Formula; Symmetry; Method; Percentage fall in electron velocity from its maximum on doubling the field [%]; Peak drift velocity vp of electrons [10⁷ cm/s]; Field strength at which the electron drift velocity rises to 90% of its maximum [kV/cm]; Longitudinal electron mobility (∥ E, Monte Carlo) [cm² V⁻¹ s⁻¹]; Average electron energy at 100 kV/cm [eV]; Average electron transit velocity for the first 50 nm traveled in a 100 kV/cm field [10⁷ cm/s]
K2Zn3SnP4; Cm; ensemble Monte Carlo (on r2SCAN's valleys corrected by HSE06); 19; 1.81; 36; 670; 0.428; 2.71